With DFT (r2SCAN), we obtain for ScInS2 (R3m) (remark: signs depend on the cell's orientation) a piezoelectric strain coefficient (d15) of 40.1 pC/N, a piezoelectric strain coefficient (d22) of -7.3 pC/N, a piezoelectric strain coefficient (d31) of 9.9 pC/N and a piezoelectric strain coefficient (d33) of 40.0 pC/N.
With r²SCAN+U and HSE06, we obtain for Bi$_{6}$FeNb$_{3}$O$_{18}$ (P1) (remark: signs depend on the cell's orientation) a piezoelectric strain coefficient (d21) of -16.5 pC/N, a piezoelectric strain coefficient (d22) of -29.1 pC/N, a piezoelectric strain coefficient (d23) of 4.5 pC/N, a piezoelectric strain coefficient (d24) of -14.8 pC/N, a piezoelectric strain coefficient (d25) of -4.2 pC/N and a piezoelectric strain coefficient (d26) of 0.8 pC/N.
With r²SCAN+U and HSE06, we obtain for YTiSi$_{2}$O$_{7}$ (C2) (remark: signs depend on the cell's orientation) a piezoelectric strain coefficient (d14) of 4.6 pC/N, a piezoelectric strain coefficient (d16) of 1.5 pC/N, a piezoelectric strain coefficient (d21) of 0.1 pC/N, a piezoelectric strain coefficient (d22) of -2.1 pC/N, a piezoelectric strain coefficient (d23) of -0.8 pC/N and a piezoelectric strain coefficient (d25) of 4.2 pC/N.
Calculations on BaLaON (Pca2$_{1}$) with DFT (r2SCAN) (remark: signs depend on the cell's orientation) yield a piezoelectric strain coefficient (d15) of 1.1 pC/N, a piezoelectric strain coefficient (d24) of 2.4 pC/N, a piezoelectric strain coefficient (d31) of 58.4 pC/N, a piezoelectric strain coefficient (d32) of 49.2 pC/N and a piezoelectric strain coefficient (d33) of -153 pC/N.
With r²SCAN+rVV10 and r²SCAN, we obtain for CdSbP (C2) (remark: signs depend on the cell's orientation) a piezoelectric strain coefficient (d36) of -4.1 pC/N.
Calculations on Co$_{3}$FeSe$_{4}$ (Cm) with r²SCAN+U and HSE06 (remark: signs depend on the cell's orientation) yield a piezoelectric strain coefficient (d15) of -11.9 pC/N, a piezoelectric strain coefficient (d24) of 9.0 pC/N, a piezoelectric strain coefficient (d31) of -3.2 pC/N, a piezoelectric strain coefficient (d32) of 2.7 pC/N and a piezoelectric strain coefficient (d33) of -2.6 pC/N.